{"compound": "CaBiO(CO3)F", "space_group": "Pcca", "method": "DFT (r2SCAN)", "EFG tensor eigenvalue Vzz for Ca [×10²¹ V/m²]": -0.82, "EFG asymmetry (Ca)": 0.06, "absolute value of eQV_zz/h at the calcium nucleus [MHz]": 0.812, "highest nuclear quadrupole resonance frequency of calcium [MHz]": 0.174, "EFG tensor eigenvalue Vzz for Bi [×10²¹ V/m²]": -27.9, "EFG asymmetry (Bi)": 0.15}
{"compound": "orthorhombic SiP2", "space_group": "Pnma", "system": "at 600 K", "method": "r²SCAN+rVV10", "median mean free path Λ of thermal energy carriers [nm]": 63, "κ-weighted median phonon speed [km s⁻¹]": 3.3, "median τph (heat carriers) [ps]": 17}
{"compound": "tetragonal TiIrCoGe", "space_group": "I-4m2", "system": "+2% uniaxial strain along [001], other dimensions held", "method": "DFT-PBEsol", "lowest zone-center optical phonon frequency (negative if imaginary) [cm-1]": 112.0}
{"compound": "LaZr2Ni9", "space_group": "R-3m", "method": "DFT (r2SCAN)", "shear elastic modulus [GPa]": 64.7, "elastic modulus (E) [GPa]": 172, "lateral contraction ratio ν": 0.33, "D_calc [g/cc]": 8.57, "bulk modulus [GPa]": 166, "elastic anisotropy index Aᵁ": 0.22}
{"compound": "tetragonal Ta2Ir2AlSb", "space_group": "I-42d", "method": "DFT (r2SCAN)", "electron occupation of the 5s subshell per antimony atom": 1.5, "normalized first moment of the occupied Sb 5s projected density of states about the VBM [eV]": -10.43, "electron occupation of the 5p subshell per antimony atom": 3.5, "normalized first moment of the occupied Sb 5p projected density of states about the VBM [eV]": -4.03}
{"compound": "orthorhombic Mg2Pt5In", "space_group": "Pbam", "method": "DFT (r2SCAN)", "reflectivity at 450 nm [%]": 62, "reflectivity at 550 nm [%]": 68, "reflectivity at 633 nm [%]": 69, "reflectivity at 650 nm [%]": 68}
{"compound": "ZrSeS/PtTeSe van der Waals heterostructure", "method": "r²SCAN+rVV10", "interface binding energy [meV/Å^2]": 14.15, "interface spacing [Å]": 3.317, "interface dipole potential step [eV]": 0.023}
{"compound": "monoclinic Na3Ca2WO6", "space_group": "C2/m", "method": "r²SCAN+U", "V/N [A^3/atom]": 12.7}
{"compound": "hexagonal TbAuGe", "space_group": "P63mc", "system": "hole-type charge carriers", "method": "hybrid DFT (HSE06)", "absolute Seebeck coefficient S(T = 900 K) at doping level N = 1e+18 cm⁻³ [μV K⁻¹]": -19, "absolute Seebeck coefficient S(T = 900 K) at doping level N = 1e+19 cm⁻³ [μV K⁻¹]": -18, "absolute Seebeck coefficient S(T = 900 K) at doping level N = 1e+20 cm⁻³ [μV K⁻¹]": -5}
{"compound": "Ti4VRu5", "space_group": "P4/mmm", "method": "DFT (r2SCAN)", "shear elastic modulus [GPa]": 115, "elastic modulus (E) [GPa]": 297, "lateral contraction ratio ν": 0.29, "D_calc [g/cc]": 8.74, "bulk modulus [GPa]": 233, "elastic anisotropy index Aᵁ": 0.27}
{"compound": "rhombohedral Ti3W(PO4)6", "space_group": "R3", "system": "O-site C, site 9b at 0.18 0.72 0.83", "method": "hybrid DFT (HSE06)", "remark": "further charges may be stable", "transition level (+4/+3) above Ev [eV]": 1.29, "transition level (+4/+3) below Ec [eV]": 2.64, "triple donor level (+3/+2) above Ev [eV]": 1.56, "triple donor level (+3/+2) below Ec [eV]": 2.37, "double donor level (+2/+1) above Ev [eV]": 2.40, "double donor level (+2/+1) below Ec [eV]": 1.53}
{"compound": "rhombohedral Ti5Sn2C3", "space_group": "R-3m", "system": "no spin", "method": "DFT (r2SCAN)", "D_calc [g/cc]": 6.12, "cohesive energy per atom [eV per atom]": 6.12, "DOS at the Fermi level [per eV per atom]": 0.336}